Simulation summary

AcH<sub>2</sub> in Fm-3m; PBEsol; ratio of the highest to the lowest resistivity by direction 1.00; phonon-limited resistivity at 300 K along the best direction 15.35 μΩ cm; resistivity at 300 K of a square wire 8 nm wide 33.7 μΩ cm; Drude lifetime of the electrons at 300 K 19.4 fs; plasma energy in PBEsol 4.05 eV; phonon-limited resistivity at 77 K by Ziman's formula 2.99 μΩ cm
La<sub>3</sub>CaH<sub>8</sub> in Pm-3m; PBEsol; ratio of the highest to the lowest resistivity by direction 1.00; phonon-limited resistivity at 300 K along the best direction 25.83 μΩ cm; resistivity at 300 K of a square wire 8 nm wide 48.6 μΩ cm; Drude lifetime of the electrons at 300 K 15.6 fs; plasma energy in PBEsol 3.48 eV; phonon-limited resistivity at 77 K by Ziman's formula 4.41 μΩ cm